Within PET-OMat-S (machine-learned potential), Sc2In3Al2N7 [R3m, No. 160] is found to have a volume of the unit cell (hexagonal axes) of 474.0 Å³ and a number of formula units Z of 3. In4P2AsSb [P-4m2, No. 115] was studied in PBE+D4, where its volume of the unit cell equals 230.1 Å³, its number of formula units Z equals 1 and its volume per atom equals 28.76 Å³. Within PET-OMAD-S (machine-learned potential), TiW3 [Fm-3m, No. 225] is found to have a volume of the unit cell (16 atoms) of 248.7 Å³. TiW [Pmmn] was studied in r2SCAN, where its volume of the unit cell (Z = 8) equals 258.9 Å³. Within PBE+D3(BJ), LuNbP2I2 [Pm] is found to have a volume of the unit cell of 158.1 Å³ and a number of formula units Z of 1. Within HSE06, HfVO4 [P2/c, No. 13] is found to have a volume of the unit cell (Z = 2) of 122.5 Å³. Within MACE-MPA-0 (machine-learned potential), La5Ga4Al [P4/mmm, No. 123] is found to have a volume of the unit cell of 268.3 Å³ and a number of formula units Z of 1. Nb2O5 [Pmm2, No. 25] was studied in MACE-MPA-0 (machine-learned potential), where its volume of the unit cell (14 atoms) equals 183.9 Å³. B2 RuTi [Pm-3m, No. 221] was studied in PBEsol, where its volume of the unit cell equals 28.21 Å³ and its number of formula units Z equals 1. Within PBE, KRu2P2 [I4/mmm, No. 139] is found to have a volume of the unit cell of 206.8 Å³ and a number of formula units Z of 2. Within r2SCAN, RbPd4Se2 [Cmmm, No. 65] is found to have a volume of the unit cell (Z = 2) of 300.3 Å³ and a volume per atom of 21.45 Å³. FeN4 [P-1, No. 2] was studied in r2SCAN, where its volume of the unit cell equals 37.25 Å³ and its number of formula units Z equals 1. zinc-blende InSb [F-43m] was studied in PBE, where its volume of the unit cell (Z = 4) equals 292.0 Å³. GaPO4 [I-4, No. 82] was studied in PBE, where its volume of the unit cell equals 187.2 Å³, its number of atoms in the cell equals 12 and its volume per atom equals 15.60 Å³. Within r2SCAN, Mg2CdY3PtCu2 [Amm2, No. 38] is found to have a volume of the unit cell (Z = 2) of 384.4 Å³ and a volume per atom of 21.36 Å³. Ti2ZrNi4Si4 [Immm, No. 71] was studied in PBEsol, where its volume of the unit cell equals 286.5 Å³, its number of formula units Z equals 2 and its volume per atom equals 13.02 Å³.